Simulation summary

[r2SCAN and HSE06] BaLa2MnS5 in No. 140: frequency of the most intense IR-active phonon = 126 cm⁻¹, integrated molar absorption coefficient of the strongest IR band = 944 km/mol, sum of IR intensities = 4436 km/mol, highest polar longitudinal optical phonon frequency = 402 cm⁻¹
[r2SCAN+U and HSE06] NiO4PdSr in No. 74: frequency of the most intense IR-active phonon = 470 cm⁻¹, integrated molar absorption coefficient of the strongest IR band = 1050 km/mol, sum of IR intensities = 3765 km/mol, highest polar longitudinal optical phonon frequency = 678 cm⁻¹
[DFT (r2SCAN)] Ag2Bi2O2SSe in No. 99: frequency of the most intense IR-active phonon = 249 cm⁻¹, integrated molar absorption coefficient of the strongest IR band = 2767 km/mol, sum of IR intensities = 8272 km/mol, highest polar longitudinal optical phonon frequency = 494 cm⁻¹
[DFT (r2SCAN)] wurtz-stannite Ag2CdGeS4: frequency of the most intense IR-active phonon = 357 cm⁻¹, integrated molar absorption coefficient of the strongest IR band = 359 km/mol, sum of IR intensities = 1905 km/mol, highest polar longitudinal optical phonon frequency = 402 cm⁻¹
[r2SCAN+rVV10 and r2SCAN] ilmenite-type O3SbTl in No. 148: frequency of the most intense IR-active phonon = 496 cm⁻¹, integrated molar absorption coefficient of the strongest IR band = 1069 km/mol, sum of IR intensities = 3259 km/mol, highest polar longitudinal optical phonon frequency = 663 cm⁻¹
[r2SCAN+rVV10 and r2SCAN] S3SbTl3 in No. 160: frequency of the most intense IR-active phonon = 168 cm⁻¹, integrated molar absorption coefficient of the strongest IR band = 1205 km/mol, sum of IR intensities = 2908 km/mol, highest polar longitudinal optical phonon frequency = 332 cm⁻¹
[r2SCAN+U and HSE06] Fe2O7V2 in No. 12: frequency of the most intense IR-active phonon = 729 cm⁻¹, integrated molar absorption coefficient of the strongest IR band = 3964 km/mol, sum of IR intensities = 16899 km/mol, highest polar longitudinal optical phonon frequency = 1002 cm⁻¹
[DFT (r2SCAN)] Ba2InLaO5 in No. 36: frequency of the most intense IR-active phonon = 201 cm⁻¹, integrated molar absorption coefficient of the strongest IR band = 810 km/mol, sum of IR intensities = 6713 km/mol, highest polar longitudinal optical phonon frequency = 558 cm⁻¹
[DFT (r2SCAN)] defect chalcopyrite cadmium thiogallate: frequency of the most intense IR-active phonon = 318 cm⁻¹, integrated molar absorption coefficient of the strongest IR band = 1071 km/mol, sum of IR intensities = 2179 km/mol, highest polar longitudinal optical phonon frequency = 390 cm⁻¹
[DFT (r2SCAN)] H4Na2Pt in No. 139: frequency of the most intense IR-active phonon = 1747 cm⁻¹, integrated molar absorption coefficient of the strongest IR band = 3009 km/mol, sum of IR intensities = 3406 km/mol, highest polar longitudinal optical phonon frequency = 1818 cm⁻¹
[r2SCAN+rVV10 and r2SCAN] BaCd2P2 in No. 164: frequency of the most intense IR-active phonon = 222 cm⁻¹, integrated molar absorption coefficient of the strongest IR band = 1635 km/mol, sum of IR intensities = 2563 km/mol, highest polar longitudinal optical phonon frequency = 284 cm⁻¹
[r2SCAN+rVV10 and r2SCAN] ClInK6Te4 in No. 186: frequency of the most intense IR-active phonon = 147 cm⁻¹, integrated molar absorption coefficient of the strongest IR band = 447 km/mol, sum of IR intensities = 1237 km/mol, highest polar longitudinal optical phonon frequency = 189 cm⁻¹
[r2SCAN and HSE06] CuF6Sn in No. 2: frequency of the most intense IR-active phonon = 541 cm⁻¹, integrated molar absorption coefficient of the strongest IR band = 484 km/mol, sum of IR intensities = 1850 km/mol, highest polar longitudinal optical phonon frequency = 656 cm⁻¹
[DFT (r2SCAN)] BaGeO4Sr in No. 19: frequency of the most intense IR-active phonon = 707 cm⁻¹, integrated molar absorption coefficient of the strongest IR band = 483 km/mol, sum of IR intensities = 3935 km/mol, highest polar longitudinal optical phonon frequency = 813 cm⁻¹
[DFT (r2SCAN)] AlLaO8P2 in No. 147: frequency of the most intense IR-active phonon = 1081 cm⁻¹, integrated molar absorption coefficient of the strongest IR band = 3758 km/mol, sum of IR intensities = 9179 km/mol, highest polar longitudinal optical phonon frequency = 1192 cm⁻¹
[DFT (r2SCAN)] Cs2I6O18Zr in No. 148: frequency of the most intense IR-active phonon = 667 cm⁻¹, integrated molar absorption coefficient of the strongest IR band = 9414 km/mol, sum of IR intensities = 20667 km/mol, highest polar longitudinal optical phonon frequency = 836 cm⁻¹
[r2SCAN and HSE06] F6MgTa in No. 12: frequency of the most intense IR-active phonon = 539 cm⁻¹, integrated molar absorption coefficient of the strongest IR band = 606 km/mol, sum of IR intensities = 2552 km/mol, highest polar longitudinal optical phonon frequency = 669 cm⁻¹
[DFT (r2SCAN)] neodymium oxybromide in No. 129: frequency of the most intense IR-active phonon = 351 cm⁻¹, integrated molar absorption coefficient of the strongest IR band = 1245 km/mol, sum of IR intensities = 1688 km/mol, highest polar longitudinal optical phonon frequency = 558 cm⁻¹
[DFT (r2SCAN)] α-PbO2-type magnesium fluoride: frequency of the most intense IR-active phonon = 455 cm⁻¹, integrated molar absorption coefficient of the strongest IR band = 176 km/mol, sum of IR intensities = 807 km/mol, highest polar longitudinal optical phonon frequency = 625 cm⁻¹